DFT results

* Zn4CoO5 [P3m1]: r²SCAN+U convex hull distance ΔE_hull 2 meV per atom, ρ 5.61 g/cc